Q: What does MGGAC give for CsNO2 [Cm] (remark: doubtful)?
A: The hole conductivity effective mass (directional harmonic mean) is 3.971 m₀.

Task: estimate the BEEF-vdW result for Al3VO4Cl4 [Fmm2] (remark: doubtful).
Answer: hole conductivity effective mass (directional harmonic mean) 5.169 m₀

Q: What does LDA give for Rb2GeBr3Cl2I [P1]?
A: The hole conductivity effective mass (directional harmonic mean) is 0.861 m₀.

Task: estimate the SG4 result for CaCdOTe [P63mc].
Answer: hole conductivity effective mass (directional harmonic mean) 0.238 m₀, isotropic shear modulus μ (Hill approximation) 22.72 GPa, Hill Young's modulus E_H 59.52 GPa, elastic tensor component C11 84.93 GPa and elastic tensor component C12 40.63 GPa